Q: What does r²SCAN give for Zr<sub>6</sub>BSb<sub>2</sub> (P-62m)?
A: The plasma frequency is 2.11 eV, the rms Fermi velocity ⟨v_F²⟩^(1/2) is 3.51 ×10⁵ m/s, the ρλ is 40.6 ×10⁻¹⁶ Ω m², the smallest principal plasma frequency is 1.14 eV, the plasma frequency along the direction where it is highest is 3.27 eV and the product of resistivity and electron mean free path along the most favourable axis is 17.1 ×10⁻¹⁶ Ω m².